Simulation summary

formula & symmetry & method & result & measured \\
\hline
Co$_8$Zr$_3$Mg & R3m & DFT (r2SCAN) & E_above_hull 17 meV per atom; cohesive energy of the solid 4.90 eV/atom; density of states at the Fermi level 1.00 per eV per atom; bare Sommerfeld coefficient 28.2 mJ/(mol K²); mass density 7.77 g/cm³ & - \\
C14 Laves phase Tc$_2$Y & - & DFT (r2SCAN) & E_above_hull 0.0 meV per atom; cohesive energy of the solid 5.72 eV/atom; density of states at the Fermi level 1.14 per eV per atom; bare Sommerfeld coefficient 8.04 mJ/(mol K²); mass density 8.60 g/cm³ & - \\
NbTiZrHf & P4mm & DFT (r2SCAN) & E_above_hull 105 meV per atom; cohesive energy of the solid 5.70 eV/atom; density of states at the Fermi level 1.26 per eV per atom; bare Sommerfeld coefficient 11.84 mJ/(mol K²); mass density 8.39 g/cm³; SOC-corrected formation energy 0.084 eV/atom & - \\
AuAgLa$_2$Ge$_2$ & P3m1 & DFT (r2SCAN) & E_above_hull 2 meV per atom; cohesive energy of the solid 4.50 eV/atom; density of states at the Fermi level 0.12 per eV per atom; bare Sommerfeld coefficient 1.62 mJ/(mol K²); mass density 8.40 g/cm³; SOC-corrected formation energy -0.856 eV/atom & - \\
Pr$_{4}$CuBr$_{5}$ & C2/m & r2SCAN+rVV10 & E_above_hull 7 meV per atom; density of states at the Fermi level 0.42 per eV per atom; bare Sommerfeld coefficient 10.0 mJ/(mol K²); mass density 5.42 g/cm³ & - \\
MoMg$_2$B$_6$ & P6/mmm & DFT (r2SCAN) & E_above_hull 0.0 meV per atom; cohesive energy of the solid 5.45 eV/atom; density of states at the Fermi level 0.13 per eV per atom; bare Sommerfeld coefficient 2.88 mJ/(mol K²); mass density 4.28 g/cm³ & - \\
Ru$_2$LaP & Cmcm & DFT (r2SCAN) & E_above_hull 85 meV per atom; cohesive energy of the solid 5.80 eV/atom; density of states at the Fermi level 0.45 per eV per atom; bare Sommerfeld coefficient 4.24 mJ/(mol K²); mass density 8.47 g/cm³ & - \\
Ba3Sr3Ca8 & C2/m & DFT (r2SCAN) & E_above_hull 20 meV per atom; cohesive energy of the solid 2.00 eV/atom; density of states at the Fermi level 0.71 per eV per atom; bare Sommerfeld coefficient 23.4 mJ/(mol K²); mass density 2.33 g/cm³ & - \\
Al$_4$IrRh$_2$La & R$\bar{3}$m & DFT (r2SCAN) & E_above_hull 98 meV per atom; cohesive energy of the solid 5.46 eV/atom; density of states at the Fermi level 0.35 per eV per atom; bare Sommerfeld coefficient 6.48 mJ/(mol K²); mass density 7.64 g/cm³; SOC-corrected formation energy -0.913 eV/atom & - \\
V$_2$HfB$_4$ & Immm & DFT (r2SCAN) & E_above_hull 93 meV per atom; cohesive energy of the solid 6.67 eV/atom; density of states at the Fermi level 0.19 per eV per atom; bare Sommerfeld coefficient 3.08 mJ/(mol K²); mass density 8.13 g/cm³; SOC-corrected formation energy -0.891 eV/atom & - \\
PdNiAs & P$\bar{6}$2m & DFT (r2SCAN) & E_above_hull 27 meV per atom; cohesive energy of the solid 4.18 eV/atom; density of states at the Fermi level 0.62 per eV per atom; bare Sommerfeld coefficient 4.41 mJ/(mol K²); mass density 9.64 g/cm³ & PdNiAs (majakite): density = 10.5 g/cm³ (calculated from cell, X-ray) \\
Sc5Ru4Au & P4/mmm & DFT (r2SCAN) & E_above_hull 5 meV per atom; cohesive energy of the solid 5.55 eV/atom; density of states at the Fermi level 0.47 per eV per atom; bare Sommerfeld coefficient 11.2 mJ/(mol K²); mass density 8.14 g/cm³; SOC-corrected formation energy -0.681 eV/atom & - \\
NiPd2I6 & C2/m & r2SCAN+U+rVV10 & E_above_hull 65 meV per atom; density of states at the Fermi level 0.08 per eV per atom; bare Sommerfeld coefficient 1.71 mJ/(mol K²); mass density 5.87 g/cm³; SOC-corrected formation energy -0.198 eV/atom & - \\
CaNbVIr2 & I-4m2 & DFT (r2SCAN) & E_above_hull 67 meV per atom; cohesive energy of the solid 5.98 eV/atom; density of states at the Fermi level 0.62 per eV per atom; bare Sommerfeld coefficient 7.25 mJ/(mol K²); mass density 9.72 g/cm³; atomisation energy per atom including spin-orbit effects 5.66 eV/atom & - \\
Ca$_3$Cu$_6$P$_8$O$_{32}$ & P1 & DFT (r2SCAN) & E_above_hull 140 meV per atom; cohesive energy of the solid 4.95 eV/atom; density of states at the Fermi level 0.10 per eV per atom; bare Sommerfeld coefficient 11.8 mJ/(mol K²); mass density 3.32 g/cm³ & - \\
K2Cu5Te5 & Cmcm & r2SCAN+rVV10 & E_above_hull 0.0 meV per atom; cohesive energy of the solid 3.34 eV/atom; density of states at the Fermi level 0.19 per eV per atom; bare Sommerfeld coefficient 5.3 mJ/(mol K²); mass density 5.70 g/cm³; SOC-corrected formation energy -0.419 eV/atom & - \\
Rh$_2$NiY & R$\bar{3}$m & DFT (r2SCAN) & E_above_hull 21 meV per atom; cohesive energy of the solid 5.47 eV/atom; density of states at the Fermi level 0.60 per eV per atom; bare Sommerfeld coefficient 5.64 mJ/(mol K²); mass density 9.10 g/cm³ & - \\
MnTeO4 & Cmmm & r2SCAN+U & E_above_hull 62 meV per atom; density of states at the Fermi level 0.15 per eV per atom; bare Sommerfeld coefficient 2.04 mJ/(mol K²); mass density 5.72 g/cm³; SOC-corrected formation energy -1.464 eV/atom & - \\
GaNiCo$_2$N & P4/mmm & DFT (r2SCAN) & E_above_hull 189 meV per atom; cohesive energy of the solid 4.43 eV/atom; density of states at the Fermi level 0.42 per eV per atom; bare Sommerfeld coefficient 4.90 mJ/(mol K²); mass density 8.32 g/cm³ & - \\
Pd$_6$Sr$_2$SiSb & C2/m & DFT (r2SCAN) & E_above_hull 79 meV per atom; cohesive energy of the solid 4.23 eV/atom; density of states at the Fermi level 0.41 per eV per atom; bare Sommerfeld coefficient 9.8 mJ/(mol K²); mass density 7.42 g/cm³; SOC-corrected formation energy -0.688 eV/atom & - \\
AlNi$_4$La & Cmmm & DFT (r2SCAN) & E_above_hull 0.0 meV per atom; cohesive energy of the solid 4.77 eV/atom; density of states at the Fermi level 0.37 per eV per atom; bare Sommerfeld coefficient 5.28 mJ/(mol K²); mass density 7.57 g/cm³ & - \\
RhNiBaAs$_2$ & I$\bar{4}$m2 & DFT (r2SCAN) & E_above_hull 43 meV per atom; cohesive energy of the solid 4.37 eV/atom; density of states at the Fermi level 0.81 per eV per atom; bare Sommerfeld coefficient 9.55 mJ/(mol K²); mass density 7.10 g/cm³ & - \\
Ga$_3$Au$_4$La$_2$Ge & P$\bar{4}$m2 & DFT (r2SCAN) & E_above_hull 23 meV per atom; cohesive energy of the solid 4.12 eV/atom; density of states at the Fermi level 0.46 per eV per atom; bare Sommerfeld coefficient 10.9 mJ/(mol K²); mass density 10.7 g/cm³; SOC-corrected formation energy -0.747 eV/atom & - \\
Zn$_2$Pd$_2$Ba & I4/mmm & DFT (r2SCAN) & E_above_hull 49 meV per atom; cohesive energy of the solid 3.17 eV/atom; density of states at the Fermi level 0.33 per eV per atom; bare Sommerfeld coefficient 3.90 mJ/(mol K²); mass density 7.65 g/cm³ & - \\
Ca5LaZn6 & Cmmm & DFT (r2SCAN) & E_above_hull 20 meV per atom; cohesive energy of the solid 2.19 eV/atom; density of states at the Fermi level 0.64 per eV per atom; bare Sommerfeld coefficient 18.1 mJ/(mol K²); mass density 4.09 g/cm³ & - \\
InAu$_6$Ag$_5$ & Immm & DFT (r2SCAN) & E_above_hull 13 meV per atom; cohesive energy of the solid 3.21 eV/atom; density of states at the Fermi level 0.28 per eV per atom; bare Sommerfeld coefficient 8.0 mJ/(mol K²); mass density 14.36 g/cm³; SOC-corrected formation energy -0.097 eV/atom & - \\
Ti3Ni3GeSi2 & P-62m & DFT (r2SCAN) & E_above_hull 62 meV per atom; cohesive energy of the solid 5.35 eV/atom; density of states at the Fermi level 0.59 per eV per atom; bare Sommerfeld coefficient 12.60 mJ/(mol K²); mass density 6.25 g/cm³ & - \\
Pt$_3$Rh$_{12}$Mn & P4/mmm & DFT (r2SCAN) & E_above_hull 61 meV per atom; cohesive energy of the solid 5.41 eV/atom; density of states at the Fermi level 1.32 per eV per atom; bare Sommerfeld coefficient 49.8 mJ/(mol K²); mass density 13.89 g/cm³; SOC-corrected formation energy -0.074 eV/atom & - \\
Ga$_3$LaCa & Cmcm & DFT (r2SCAN) & E_above_hull 0.0 meV per atom; cohesive energy of the solid 3.61 eV/atom; density of states at the Fermi level 0.51 per eV per atom; bare Sommerfeld coefficient 6.00 mJ/(mol K²); mass density 5.17 g/cm³ & - \\
Sn$_2$InCaTe$_4$ & P2/m & r2SCAN+rVV10 & E_above_hull 64 meV per atom; cohesive energy of the solid 3.39 eV/atom; density of states at the Fermi level 0.31 per eV per atom; bare Sommerfeld coefficient 5.84 mJ/(mol K²); mass density 5.92 g/cm³; SOC-corrected formation energy -0.658 eV/atom & - \\
Rh$_3$YO$_6$ & Cmmm & DFT (r2SCAN) & E_above_hull 40 meV per atom; cohesive energy of the solid 5.38 eV/atom; density of states at the Fermi level 0.27 per eV per atom; bare Sommerfeld coefficient 6.3 mJ/(mol K²); mass density 7.05 g/cm³ & - \\
NbVCu & P21/m & DFT (r2SCAN) & E_above_hull 75 meV per atom; cohesive energy of the solid 4.97 eV/atom; density of states at the Fermi level 0.79 per eV per atom; bare Sommerfeld coefficient 5.58 mJ/(mol K²); mass density 7.98 g/cm³ & - \\